Calculated properties

compound, space group, theory, result
Ti2TaZn, P4/mmm, r²SCAN, interband ε2 (3 eV) 14; interband ε2 (5 eV) 9.5
SrY2Ir9, R-3m, r²SCAN, interband ε2 (3 eV) 16; interband ε2 (5 eV) 7.2
Sc6Au5Sn, Immm, r²SCAN, interband ε2 (0.5 eV) 64; interband ε2 (0.75 eV) 24; interband ε2 (1 eV) 15; interband ε2 (1.25 eV) 12; interband ε2 (1.5 eV) 11; interband ε2 (2 eV) 10
Pd2BiSb, P-6m2, r²SCAN, interband ε2 (0.5 eV) 48; interband ε2 (0.75 eV) 55; interband ε2 (1 eV) 43; interband ε2 (1.25 eV) 34; interband ε2 (1.5 eV) 25; interband ε2 (2 eV) 13
Y5In2Si, Pbam, r²SCAN, interband ε2 (3 eV) 10; interband ε2 (5 eV) 6.4
Sc6CoRu, I4/mmm, r²SCAN, interband ε2 (3 eV) 12; interband ε2 (5 eV) 6.8
MgIr2Ga, P4/mmm, r²SCAN, interband ε2 (3 eV) 13; interband ε2 (5 eV) 6.3
Sr4CaAl9, R-3m, r²SCAN, interband ε2 (0.5 eV) 35; interband ε2 (0.75 eV) 40; interband ε2 (1 eV) 37; interband ε2 (1.25 eV) 32; interband ε2 (1.5 eV) 21; interband ε2 (2 eV) 21